DFT results

SnSi7 (space group Pm, #6) / LAK / unit-cell volume 177.2 Å³ / number of formula units Z 1
CsIrSe2 (space group R3m) / TM / unit-cell volume (hexagonal axes) 301.2 Å³ / number of formula units Z 3
magnesite (MgCO3) (space group R-3c) / PET-MAD-S 1.6+D3(BJ) (machine-learned potential) / unit-cell volume (hexagonal axes) 275.4 Å³ / number of formula units Z 6 / volume per atom 9.180 Å³
TiZrSi2 (space group Pmm2, #25) / LDA / unit-cell volume 61.91 Å³ / number of atoms in the cell 4
antifluorite Li2Te / LDA / unit-cell volume 255.4 Å³ / number of formula units Z 4 / volume per atom 21.28 Å³
BiSb2GaSe6 (space group Cm, #8) / rVV10 / unit-cell volume 565.7 Å³ / number of formula units Z 2
α-NaMnO2 (space group C2/m) / PET-OMat-S (machine-learned potential) (remark: not the ground state) / unit-cell volume (Z = 2) 90.70 Å³
Co2AuAgSr2Si4 (space group C222, #21) / r2SCAN+rVV10 / unit-cell volume 360.5 Å³ / number of formula units Z 2 / volume per atom 18.03 Å³
SnZrSrBaO6 (space group Pmmm, #47) / rigid-ion Morse (force field) / unit-cell volume (Z = 1) 141.7 Å³ / volume per atom 14.17 Å³
Co3Mn (space group P6_3/mmc, #194) / PET-OMat-S (machine-learned potential) / unit-cell volume (8 atoms) 82.12 Å³
OsCr2O6 (space group P4_2/mnm, #136) / PBE+U / unit-cell volume (Z = 2) 192.2 Å³
SiSn (space group Amm2, #38) / r²SCAN / unit-cell volume 351.8 Å³ / number of formula units Z 8
Al2MnLi (space group P4/mmm, #123) / r²SCAN / unit-cell volume (4 atoms) 58.20 Å³
TiZrPb2O6 (space group P4/mmm, #123) / r²SCAN / unit-cell volume 133.7 Å³ / number of atoms in the cell 10
IrPd3 (space group Pm-3m) / SevenNet-0 (machine-learned potential) / unit-cell volume 60.77 Å³ / number of formula units Z 1 / volume per atom 15.19 Å³
Sr3GeN (space group Pm-3m) / r²SCAN / unit-cell volume (Z = 1) 136.4 Å³
CoW5Ta6 (space group Immm, #71) / PBEsol / unit-cell volume (Z = 2) 387.0 Å³
Au2ScO4 (space group I4_1/a, #88) / SevenNet-l3i5 (machine-learned potential) / unit-cell volume (Z = 4) 343.6 Å³
Cd3HgSTe3 (space group Pm) / r2SCAN-L / unit-cell volume 264.3 Å³ / number of formula units Z 1
PbRh4Mg4Si3 (space group I4mm, #107) / r²SCAN / unit-cell volume (Z = 2) 415.8 Å³
NiPt5Ge3Si (space group Amm2, #38) / r²SCAN / unit-cell volume (Z = 2) 308.5 Å³
Cu2NCl (space group P-6m2, #187) / rev-vdW-DF2 / unit-cell volume (Z = 3) 190.1 Å³ / volume per atom 15.84 Å³
CaBa2O3 (space group P-3m1, #164) / r²SCAN / unit-cell volume (Z = 1) 111.7 Å³ / volume per atom 18.62 Å³
SnIn4Co2Zr4 (space group P2/m, #10) / r²SCAN / unit-cell volume (11 atoms) 223.4 Å³
K3CrPu2Te6 (space group C2/m) / r2SCAN+rVV10 / unit-cell volume 822.0 Å³ / number of formula units Z 2
GaCo3Ti3 (space group Cmcm, #63) / r²SCAN / unit-cell volume 378.8 Å³ / number of atoms in the cell 28 / volume per atom 13.53 Å³
Pd2Sr3BaO4F4 (space group P4mm, #99) / r²SCAN / unit-cell volume (14 atoms) 217.3 Å³
AlAuZr (space group P-6m2, #187) / rev-vdW-DF2 / unit-cell volume (6 atoms) 110.6 Å³ / volume per atom 18.44 Å³
AuCN (space group P6mm, #183) / r2SCAN+D3(BJ) / unit-cell volume 49.12 Å³ / number of formula units Z 1
GaScN2 (space group P3m1, #156) / r²SCAN / unit-cell volume 51.87 Å³ / number of formula units Z 1
PtCaSi3 (space group I4mm, #107) / optB86b-vdW / unit-cell volume (Z = 2) 176.9 Å³
In5As2Sb3 (space group R3m, #160) / PBEsol / unit-cell volume (hexagonal axes) 976.4 Å³ / number of atoms in the cell 30 / volume per atom 32.55 Å³